| crystal | symmetry | method | formation energy from the elements [eV per atom] |
|---|---|---|---|
| AgYTe2 | P-421m, #113 | hybrid DFT (HSE06) | -1.13 |